## In3GaP2Sb2 in Pmm2
PBEsol results
unit-cell volume: 226.4 Å³
number of atoms in the cell: 8

## PbCuAsS3 in Pmn21
r2SCAN results
unit cell volume: 555.6 Å³
number of atoms in the cell: 24
volume per atom: 23.15 Å³

## In₄YLa₅ in P4/mmm
r2SCAN results
cell volume: 323.3 Å³
number of formula units Z: 1

## PdPtSi₂ in P2₁
PBEsol results
remark: doubtful: it relaxed to a cell whose proportions differ from the given one's by over 8%
volume of the unit cell (8 atoms): 117.8 Å³

## Fe₈BaAs₄ in I4/m
r2SCAN results
unit cell volume: 424.8 Å³
number of formula units Z: 2
volume per atom: 16.34 Å³

## Nb₃BiNa₄O₁₂ in R3̄
r2SCAN results
cell volume V (hexagonal axes): 1586 Å³
number of formula units Z: 6

## K₂Rb₂SeS in Pmn2₁
HSE12s results
cell volume: 414.0 Å³
number of formula units Z: 2

## Ag₈B₃C in Pm3̄m
r2SCAN results
cell volume: 174.8 Å³
number of formula units Z: 1
volume per atom: 14.57 Å³

## BiSrKI₆ in P312
r²SCAN+SOC results
cell volume: 441.4 Å³
number of formula units Z: 1

## SnO2 in Pnma
SevenNet-0 (machine-learned potential) results
unit cell volume (12 atoms): 146.1 Å³

## V₆GeAs in Pm3̄
r2SCAN results
unit cell volume: 105.2 Å³
number of atoms in the cell: 8
volume per atom: 13.15 Å³

## BiScO3 in R3c
HSE06 results
cell volume (hexagonal axes): 418.2 Å³
number of atoms in the cell: 30
volume per atom: 13.94 Å³

## GaIn₃S₄Te₂ in Cm
r2SCAN results
unit-cell volume: 593.3 Å³
number of atoms in the cell: 20
volume per atom: 29.67 Å³

## Ce₂Tl₂O₇ in Fd3̄m
r2SCAN results
unit cell volume (Z = 8): 1257 Å³

## In₂MgSeSTe₂ in P1
AM05 results
conventional cell volume (Z = 1): 220.1 Å³

## Cu₄Si in Im3̄m
HISS results
conventional cell volume (10 atoms): 154.0 Å³

## GeSnSeTe in P63mc
r²SCAN+rVV10 results
unit cell volume: 274.2 Å³
number of atoms in the cell: 8

## Al₄Mo₃Ti₃ in Amm2
optB88-vdW results
volume of the unit cell (20 atoms): 316.9 Å³

## SnLi₅ in Immm
r2SCAN results
conventional cell volume: 212.8 Å³
number of formula units Z: 2
volume per atom: 17.73 Å³

## ZrHf₃O₈ in P4̄m2
PBE results
volume of the unit cell: 135.7 Å³
number of formula units Z: 1

## Sc3Pt4Zn2 in C2/m
HSE06 results
cell volume: 306.0 Å³
number of formula units Z: 2

## SnMgO₃ in Cmcm
PET-OMAD-S (machine-learned potential) results
unit cell volume (Z = 4): 217.1 Å³

## GeSi2 in R-3m
r2SCAN results
unit cell volume (hexagonal axes, 18 atoms): 376.0 Å³

## RbScO₂ in P6₃/mmc
MACE-MPA-0 (machine-learned potential) results
unit cell volume (8 atoms): 135.5 Å³
volume per atom: 16.94 Å³

## Nb₂N₃ in C2/c
r2SCAN results
unit cell volume: 238.0 Å³
number of atoms in the cell: 20

## Ti2MnRh in Fm-3m
r2SCAN results
volume of the unit cell (16 atoms): 221.1 Å³

## GeC in P-6m2
rev-vdW-DF2 results
conventional cell volume: 62.81 Å³
number of formula units Z: 2

## Pd₃S in Cmcm
PET-MAD-S 1.6 (machine-learned potential) results
conventional cell volume: 253.2 Å³
number of atoms in the cell: 16

## TiHfPb₂O₆ in Pmm2
PBEsol results
unit-cell volume: 134.1 Å³
number of formula units Z: 1
volume per atom: 13.41 Å³

## Au₂CsPS₄ in C2
r²SCAN+rVV10 results
conventional cell volume: 407.7 Å³
number of formula units Z: 2

## Pb8SSe3Te4 in C2/m
PET-MAD-S 1.6 (machine-learned potential) results
volume of the conventional unit cell: 1023 Å³
number of atoms in the cell: 32

## Na6Ta3Cl13 in Fm-3m
r2SCAN results
conventional cell volume (176 atoms): 4699 Å³